Simulation summary

compound, symmetry, case, theory, result, lab value
orthorhombic BaCu2Ge3O9·H2O, Cmcm, -, DFT (r2SCAN), bulk-to-shear modulus ratio 2.00; longitudinal speed of sound 5.61 km/s; transverse sound velocity 3.07 km/s; average acoustic velocity 3.43 km/s; Debye temperature 450 K; minimum lattice contribution to the thermal conductivity 1.3 W/m-K, -
tetragonal Pd7SnGe2, I4/mmm, -, DFT (r2SCAN), V/N 16.2 Å³ per atom, -
orthorhombic Ba2CdAs2, Cmc2_1, -, r2SCAN+SOC, enthalpy of formation -1.17 eV/atom, -
orthorhombic Y3Pd3Zn8, Immm, -, DFT (r2SCAN), shear modulus 35.8 GPa; E 95.4 GPa; ν 0.33; volumetric mass density 7.50 g/cm^3; modulus of hydrostatic compression 94.2 GPa; AU 0.73, -
Al2S3, C2/m, -, MACE-MPA-0+D3(BJ) (machine-learned potential), lowest q = 0 optical phonon frequency ν_opt (minus sign if imaginary) 67.77 cm⁻¹, -
monoclinic Mg2Rh2Ge3, C2/m, -, DFT (r2SCAN), reflectivity at 450 nm 45 %; reflectivity at 550 nm 48 %; reflectivity at 633 nm 48 %; reflectivity at 650 nm 48 %, -
trigonal InAl5PSb5, P3m1, -, DFT (r2SCAN), "volumetric mass density 4.272 g/cm^3; avg. NN distance rNN 2.613 Å; lattice parameter a 4.332 Å; cell parameter along the c axis 21.28 Å; ⟨dNN⟩ (Al site, 4-fold coordination) 2.636 Å", -
CuInS2 (110) (I-42d) with a XeF4 (10-2) (P2_1/c) overlayer, -, -, r2SCAN+rVV10 with HSE06 band edges, valence band step from CuInS2 to XeF4 -2.15 eV; conduction band step from CuInS2 to XeF4 1.31 eV, -
orthorhombic CsAlBr4, Pnma, conduction-band electrons, r2SCAN + spin-orbit coupling, maximum power factor per unit relaxation time (PF/τ) at 300 K 2.5 ×10¹⁰ W/(m K² s); maximum power factor per unit relaxation time (PF/τ) at 600 K 6.8 ×10¹⁰ W/(m K² s); maximum power factor per unit relaxation time (PF/τ) at 900 K 12 ×10¹⁰ W/(m K² s), -
V11Mo, Immm, -, DFT (r2SCAN), maximum first-shell V–neighbour separation r_max 3.046 Å, -
tetragonal Co3PtGa4, P4/mmm, (110) surface plane, DFT (r2SCAN), γ_surf 1.35 J/m^2, -
alpha-SnO, P4/nmm, uniaxial strain ∥ [110]: -1%, rVV10, computed minimum direct band gap 2.032 eV, unstrained SnO (P4/nmm): smallest direct gap 2.27 eV
tetragonal HfRuTiSi2, I-4m2, same cell size and shape as HfRuNiSi2, MACE-MPA-0 (machine-learned potential), lowest q = 0 optical phonon frequency ν_opt (minus sign if imaginary) 86.28 cm⁻¹, -
orthorhombic Cs2TaNbO6, Amm2, -, DFT-PBEsol, enthalpy of formation -2.50 eV/atom, -
trigonal Zn3SeS2, P3m1, -, r2SCAN+rVV10, V/N 20.3 Å³ per atom, -
monoclinic Cu2Ga2TeS3, C2, -, hybrid DFT (HSE06), computed min. direct gap 1.77 eV; computed SOC-corrected band gap 1.73 eV; computed smallest direct gap including spin–orbit coupling (SOC) 1.73 eV, -
purpurite (MnPO4), -, "neutral oxygen vacancy, 8d (0.17, 0.55, 0.25), O-rich chemical potentials", r2SCAN+U, change in total magnetic moment 2 Bohr magnetons, -
cubic Mg6TiO8, Fm-3m, -, HSE06+BSE, lowest direct exciton binding energy 1.858 eV; lowest dipole-allowed exciton energy 3.873 eV; RI at 589 nm (incl. excitons) 1.900, -
CoCuSb2, P-3m1, -, DFT (r2SCAN), bulk resistivity times mean free path along the axis where the product is largest 15.7 ×10⁻¹⁶ Ω m²; spin polarisation of the current 13 %, -
cubic LiYRuH6, F-43m, -, hybrid DFT (HSE06), computed bandgap 4.05 eV, -
cubic La3Au3Sb4, I-43d, -, r2SCAN and r2SCAN+rVV10, static dielectric constant ε0 27.9, -
hexagonal CeUCl6, P-6, -, r2SCAN+U shifted to the HSE06 gap, long-wavelength index of refraction 1.87; electronic dielectric constant 3.49; RI at 589 nm 1.91; Δn(λ → ∞) 0.051; birefringence at 589 nm 0.061; direct-transition absorption onset at α = 1 × 10⁴ cm⁻¹ 2.64 eV, -
tetragonal CuMg2GeSe4, I-42m, -, r2SCAN+rVV10, electron occupation of the 3d subshell per copper atom 9.8; mean energy of the filled copper 3d states measured from the Fermi level -2.24 eV; electron occupation of the 4s subshell per germanium atom 1.7; mean energy of the filled germanium 4s states measured from the Fermi level -8.31 eV; electron occupation of the 4p subshell per germanium atom 2.0; electron occupation of the 4p subshell per selenium atom 5.0, -
MgGe(PO4)2, C2/m, -, r2SCAN shifted to the HSE06 gap, refractive index for 589 nm light polarised parallel to the b-axis 1.68; refractive index at 589 nm for light polarized at 23° to a 1.69; 589 nm refractive index for polarization 24° off the c-axis 1.71, -